First-principles data

| compound | space group | functional | permittivity at 633 nm (ε1) | permittivity at 633 nm (ε2) |
|---|---|---|---|---|
| Zr₂AuB₂ | Cmmm | r²SCAN | 2.1 | 11 |
| Cu₃Co₃Te₈ | R3̄m | r²SCAN | 2.5 | 17 |
| Sn4BiSb5 | I4/mmm | r²SCAN+rVV10 | -38 | 21 |
| CaAu10Ga2 | Fmmm | r²SCAN | -17 | 17 |